Simulation summary

tetragonal MgBaK2P2 in P-4m2 / r2SCAN / volume 32.6 Å³ per atom
trigonal AgYPbF6 in P-31c / r2SCAN / electron effective mass 0.83 electron masses
tetragonal InPd7Ca2P3 in I-4m2 / r2SCAN / resistivity times mean free path along worst axis 55.3 ×10⁻¹⁶ Ω m²
trigonal SnBi2Tl2S6 in P-31m / HSE06 / theoretical band gap 0.52 eV
luzonite Ga0.75Al0.25As / r2SCAN / magnetic moment 0.00 μB per atom
Nb2VB6 in R-3m / r2SCAN / largest atomic moment 1.04 μB / magnetisation 0.00 T / size of the spin polarisation at Fermi level 0.00 % / lead of parallel spins over the best other order -37 meV per magnetic atom
Ga7As2Sb5 in I-4m2, Te substituting for Sb (site 3 of 3), 1 in 10 / optB88-vdW (remark: doubtful: it includes the strain energy of another functional's geometry) / substitution energy 0.10 eV
rhombohedral AlTlPAs in R3m / MACE-MPA-0+D3(BJ) (machine-learned potential) / lowest optical phonon at the zone centre (negative if imaginary) 24.36 cm⁻¹
hexagonal MgHCl in P6_3/mmc, +2.25% biaxial (11-20) strain at constant perpendicular cell length / r2SCAN / mean distance to the nearest neighbour 2.057 Å / shortest distance from H to its first shell of neighbours 1.812 Å / longest distance from H to its first shell of neighbours 1.812 Å
Li6Pu2O7 in P-1 / r2SCAN shifted to the HSE06 gap / refractive index at 589 nm (at 26° from c) 1.77 / refractive index at 589 nm (at 29° from a) 1.93 / refractive index at 589 nm (at 16° from b) 2.03
Fm-3m ZrO2(110) on Amm2 BaTiO3(010) / r2SCAN+rVV10 / work of separation 1.72 J/m² / shortest distance across 1.86 Å / interface dipole 0.247 eV
In3Al2F9 in P63/m / r2SCAN+rVV10 / formation energy -2.95 eV per atom
Ge3Si2C in P3m1, +2.4% biaxial strain in the (11-20) plane / r2SCAN / strain normal to the (11-20) plane -1.188 %
TiSi2(001) (Fddd) on a CaO(100) substrate / r2SCAN+rVV10 with HSE06 band edges (remark: this method failed a lab check: a barrier's change between two metals on one substrate) / electron barrier 1.49 eV / hole barrier 3.82 eV
LaV(PO4)2 in C2/m / r2SCAN+U / electron density of states mass 9.1 m_e / effective density of conduction states at 300 K 6.9e+20 per cm³ / distance to the next conduction band of its spin 1.22 eV / hole mass 8.7 m_e / hole density of states mass 12 m_e / effective density of valence states at 300 K 1e+21 per cm³
monoclinic BiCaO2F (10-1) surface in P2_1/m, terminated by O over CaBi / r2SCAN / outer atoms move out from slab middle (O) -0.15 Å